Calculated properties

Calculations on the Co interstitial in WO3 (tungsten oxide) in P21/c, #14 with r2SCAN with HSE06 band edges (remark: further charges may be stable) yield a (+4/+3) transition level above the valence band of 1.12 eV, a (+4/+3) transition level below the conduction band of 1.97 eV, a (+3/+2) triple donor level above the valence band of 1.30 eV, a (+3/+2) triple donor level below the conduction band of 1.78 eV, a (+2/0) transition level above the valence band of 2.69 eV and a (+2/0) transition level below the conduction band of 0.40 eV.

With r2SCAN with HSE06 band edges, we obtain for a substitutional Hf impurity at the La site in La2(SeO3)3 in Pnma, #62 a (+1/-1) transition level above the valence band of 2.94 eV, a (+1/-1) transition level below the conduction band of 2.12 eV, a (-1/-3) transition level above the valence band of 3.84 eV and a (-1/-3) transition level below the conduction band of 1.22 eV.

With HSE06, we obtain for the H interstitial in Mg8B5N10I in Imma, #74 a (+1/-1) transition level above the valence band of 2.87 eV and a (+1/-1) transition level below the conduction band of 1.06 eV.

With r2SCAN with HSE06 band edges, we obtain for the S vacancy in wurtz-stannite Cu2CdSiS4 (Wyckoff position 4b at (0.22, 0.84, 0.87)) a (+2/0) transition level above the valence band of 0.32 eV, a (+2/0) transition level below the conduction band of 2.01 eV, a (0/-1) acceptor level above the valence band of 1.95 eV, a (0/-1) acceptor level below the conduction band of 0.39 eV, a (-1/-2) double acceptor level above the valence band of 2.16 eV and a (-1/-2) double acceptor level below the conduction band of 0.17 eV.

Calculations on the O vacancy in RbTmO2 (rubidium thulium oxide) in R-3m, #166 with HSE06 (remark: further charges may be stable; 4f levels left out) yield a (+2/+1) double donor level above the valence band of 2.66 eV, a (+2/+1) double donor level below the conduction band of 2.50 eV, a (+1/0) donor level above the valence band of 4.17 eV and a (+1/0) donor level below the conduction band of 0.98 eV.

Calculations on a substitutional F impurity at the S site in Zn4Se3S in R3m, #160 with HSE06 yield a (+1/-1) transition level above the valence band of 2.01 eV and a (+1/-1) transition level below the conduction band of 0.46 eV.

Calculations on a substitutional Al impurity at the Mg site in rock-salt MgO with HSE06 (remark: further charges may be stable) yield a (+1/0) donor level above the valence band of 6.49 eV and a (+1/0) donor level below the conduction band of 0.05 eV.

Calculations on a complex of a substitutional Ga impurity at the In site and a substitutional Al impurity at the In site in bixbyite In2O3 with PBE0 yield a (+1/0) donor level above the valence band of 1.05 eV.

With r2SCAN with HSE06 band edges, we obtain for a substitutional N impurity at the S site in La3BeAlS7 (lanthanum beryllium aluminum sulfide) in P63, #173 (6c site (0.08, 0.22, 0.55)) a (+1/-1) transition level above the valence band of 0.95 eV and a (+1/-1) transition level below the conduction band of 2.06 eV.

With HSE06, we obtain for V on Zr's site in Ag2Zr(SeO3)2F2 in Cmce a (0/-1) acceptor level above the valence band of 1.00 eV and a (0/-1) acceptor level below the conduction band of 2.75 eV.

With r2SCAN with HSE06 band edges, we obtain for the O vacancy in Bi2O2Se in I4/mmm, #139 (remark: further charges may be stable) a (+2/+1) double donor level above the valence band of 1.09 eV, a (+2/+1) double donor level below the conduction band of 0.00 eV, a (+1/0) donor level above the valence band of 1.09 eV and a (+1/0) donor level below the conduction band of 0.00 eV.

Calculations on the F interstitial in monoclinic ZrO2 in P21/c, #14 with r²SCAN (remark: F_i(+1) can rearrange into a lower defect; the host may rearrange around F_i(0); F_i can rearrange into a lower defect) yield a (+1/0) donor level above the valence band of -0.06 eV.

Calculations on a complex of the H interstitial and the As vacancy in zinc-blende GaAs with HSE06 (remark: v_As–H_i(-2) can rearrange into a lower defect; v_As–H_i can rearrange into a lower defect) yield a (0/-2) transition level above the valence band of 1.11 eV and a (0/-2) transition level below the conduction band of 0.24 eV.

With r2SCAN with HSE06 band edges, we obtain for a substitutional Al impurity at the Si site in GeSi2O6 in C2/c, #15 (remark: further charges may be stable) a (0/-1) acceptor level above the valence band of 2.43 eV and a (0/-1) acceptor level below the conduction band of 4.20 eV.

Calculations on the N vacancy in 2H-AlN with PBE0 yield a (+3/+2) triple donor level above the valence band of 1.19 eV, a (+2/+1) double donor level above the valence band of 1.30 eV, a (+1/0) donor level above the valence band of 4.62 eV, a (0/-1) acceptor level above the valence band of 5.16 eV and a (-1/-2) double acceptor level above the valence band of 5.76 eV.

With r2SCAN+rVV10 with HSE06 band edges, we obtain for interstitial Bi in rhombohedral Bi2Se3 in R-3m (remark: further charges may be stable) a (+3/+2) triple donor level above the valence band of 0.81 eV, a (+3/+2) triple donor level below the conduction band of 0.01 eV, a (+2/+1) double donor level above the valence band of 0.82 eV, a (+2/+1) double donor level below the conduction band of 0.00 eV, a (+1/0) donor level above the valence band of 0.82 eV and a (+1/0) donor level below the conduction band of 0.00 eV.